Calculated properties

[r²SCAN] Hf4BN3 (Pm-3m): volume of the unit cell (8 atoms) = 96.14 Å³
[GGA-PBEsol] AuAg (Pm): unit-cell volume (6 atoms) = 100.6 Å³
[r²SCAN] SrCaSn₄Se₆ (C2/m): unit cell volume = 676.3 Å³, number of formula units Z = 2
[r²SCAN+rVV10] Ti₂TaAl₅ (Pmm2): cell volume V (8 atoms) = 126.5 Å³
[r²SCAN] NaLuGe (Pnma): cell volume (Z = 4) = 303.8 Å³
[GGA-PBEsol] HfZrN₂ (Pmma): unit cell volume = 92.69 Å³, number of atoms in the cell = 8
[GGA-PBEsol] NaTl-type NaIn: cell volume V = 393.7 Å³, number of atoms in the cell = 16
[r²SCAN] Ba₅Pt₂Ga₂O₅ (P4/mmm): cell volume V (28 atoms) = 569.5 Å³
[r²SCAN] Ti₆VAl₃ (P2₁/m): volume of the conventional unit cell = 327.8 Å³, number of formula units Z = 2
[GFN1-xTB (tight binding)] TiWSSe3 (P3m1) (remark: doubtful: it relaxed to a cell whose proportions differ from the given one's by over 8%): cell volume V (Z = 1) = 106.4 Å³
[PBE+U] Cs₂Sb₂Ni₂O₇ (P-3m1): unit cell volume = 274.4 Å³, number of formula units Z = 1, volume per atom = 21.11 Å³
[SevenNet-0+D3(BJ) (machine-learned potential)] HfTi₂SiO₈ (Immm): cell volume V (24 atoms) = 247.2 Å³, volume per atom = 10.30 Å³
[PET-OMAD-S+D3(BJ) (machine-learned potential)] C₁₄H₈O₂ (P2₁/c): unit cell volume = 457.4 Å³, number of atoms in the cell = 48
[spline MEAM (force field)] BC8 Si: unit cell volume (16 atoms) = 272.5 Å³
[r²SCAN] Ti₂B₅ (R-3m): unit cell volume (hexagonal axes) = 171.2 Å³, number of atoms in the cell = 21
[r²SCAN+U] SrMnO₃ (P6₃/mmc): cell volume V (Z = 8) = 451.6 Å³
[BEEF-vdW] Cr₂Zr₂SiO₁₂ (Pbcn): cell volume (68 atoms) = 1156 Å³
[GGA-PBE] K₂Pb₂PSb (P3m1): unit-cell volume = 216.7 Å³, number of atoms in the cell = 6
[HSE03+SOC] Au2CuSn4 (R-3m): unit cell volume (hexagonal axes) = 478.0 Å³, number of atoms in the cell = 21
[GGA-PBEsol] CdCrRh₂ (P4/mmm): unit cell volume = 56.57 Å³, number of atoms in the cell = 4
[r²SCAN+rVV10] Ho₄SnSe₃ (I4/mmm): volume of the unit cell = 393.1 Å³, number of formula units Z = 2
[r²SCAN] Cs₂NiO₃ (C2/m): cell volume V (24 atoms) = 589.7 Å³
[r²SCAN] Mg2ZrSn (P4/nmm): unit cell volume (8 atoms) = 185.0 Å³
[AM05] AgIn₂AlF₆ (Fm-3m): unit cell volume (Z = 4) = 614.8 Å³